DFT results

r2SCAN, with independent particles run on L21 Ag₂GdIn finished: Im(ñ) of the film at 365 nm = 2.50, film refractive index at 365 nm = 2.29
r2SCAN with the gap of HSE06, with independent particles run on β-GaN finished: Im(ñ) of the film at 365 nm = 0.12, film refractive index at 365 nm = 2.49